Simulation summary

Within r²SCAN, Hf₂FeIr₂NiAl₂ (space group P4̄m2, No. 115) is found to have a total spin moment of 0.26 μB per formula unit. Within r²SCAN+rVV10, Si3Cl4F4 (space group Cc) is found to have a total spin moment of 0.00 μB per formula unit. MgAl2Se4 (space group I-4) was studied in HSEsol, where its total spin moment equals 0.00 μB per formula unit. Within GGA-PBEsol, CaLa2C (space group P-3m1) is found to have a total spin moment of 0.00 μB per formula unit. MnIr₃O₈ (manganese iridium oxide) (space group R3̄m, No. 166) was studied in r²SCAN+rVV10 (remark: doubtful), where its total spin moment equals 0.05 μB per formula unit. FeGeN₂ (space group P6₃/mmc, No. 194) was studied in OFR2 (remark: another spin order may be lower), where its total spin moment equals 1.80 μB per formula unit. Within r²SCAN+U+rVV10, FeV₁₆O₄₁ (iron vanadium oxide) (space group Pmm2, No. 25) is found to have a total spin moment of 0.00 μB per formula unit. Within r²SCAN, diiron silicide (Fe₂Si) (space group P3̄m1, No. 164) is found to have a total spin moment of 0.00 μB per formula unit. Cs₃Cu₃P₂ (cesium copper phosphide) (space group R3̄m, No. 166) was studied in r²SCAN, where its total spin moment equals 0.00 μB per formula unit. Within r²SCAN, LaMn₂SiN (space group Cmcm, No. 63) is found to have a total spin moment of 0.00 μB per formula unit. In₂TiF₆ (indium titanium fluoride) (space group Fm3̄m, No. 225) was studied in r²SCAN+rVV10, where its total spin moment equals 0.00 μB per formula unit. Within r²SCAN+D4, TeSe₂ (space group P3̄m1, No. 164) is found to have a total spin moment of 0.00 μB per formula unit.